Simulation summary

- Cs2YIO6 in Fm-3m: HSE net moment per formula unit 0.00 μB